Simulation summary

compound  space group  theory  result
HfRuN2  P-6m2, hexagonal  PET-OMAD-S (machine-learned potential)  volume of the conventional unit cell (Z = 1) 42.30 Å³
Rb2Sn2PSb  P3m1, trigonal  HSE06  conventional cell volume 211.5 Å³; number of formula units Z 1
Cs2NaAsBr6  Fm-3m, cubic  r2SCAN-L  cell volume V (40 atoms) 1351 Å³
Mn2FePdCo2  P4mm, tetragonal  PBEsol  volume of the conventional unit cell (Z = 1) 72.50 Å³
Ga5P3As2  C2, monoclinic  GFN1-xTB (tight binding)  unit cell volume 460.4 Å³; number of atoms in the cell 20
Mg2Al2ZnS6  C2/m, monoclinic  BEEF-vdW  volume of the conventional unit cell (22 atoms) 402.1 Å³
ZrNiAl  P-62m, hexagonal  r²SCAN  unit cell volume 142.5 Å³; number of formula units Z 3
Sc6TaTe7I7  P-3, trigonal  r2SCAN+D4  unit-cell volume 1406 Å³; number of formula units Z 2; volume per atom 33.48 Å³
strontium hexafluorosilicate  P4_2/mcm, tetragonal  r²SCAN  unit cell volume 200.6 Å³; number of atoms in the cell 16; volume per atom 12.54 Å³
Cd2ZnS3  C2  Stillinger-Weber (force field)  cell volume V (24 atoms) 553.2 Å³; volume per atom 23.05 Å³
rock-salt scandium antimonide  Fm-3m, cubic  PET-OMAD-S (machine-learned potential)  unit-cell volume (8 atoms) 195.4 Å³
Ga3InP4  P3m1, trigonal  r²SCAN  unit-cell volume 172.7 Å³; number of formula units Z 1